DFT results

Compound  Space group  Theory  Remark  Highest LO frequency of the IR-active modes [cm⁻¹]
CaSn2O5  Cmcm  r²SCAN  -  748
SrCaSi  Pnma  r²SCAN  -  277
potassium tetrachloroplatinate(II)  P4/mmm  r²SCAN and r²SCAN+rVV10  -  326
Mg4SiS6  Cc  r²SCAN  -  591
SrGaAlSe4  P4/nbm  r²SCAN and r²SCAN+rVV10  -  419
NaPr2OsO6  P21/c  r²SCAN and HSE06  -  685
SrFeTi(PO4)3  R3c  r²SCAN+U and HSE06  has imaginary modes  1243
FeZr3F15  R-3c  r²SCAN+U and HSE06  -  662